crystal & symmetry & method & result \\
\hline
tetragonal P4H16N4 & I-4 & r2SCAN+D4 & unit cell volume 542.4 Å³; number of atoms in the cell 48 \\
tetragonal Ni4O5H4F2 & P4/mbm & r2SCAN+U & unit cell volume (Z = 2) 305.7 Å³ \\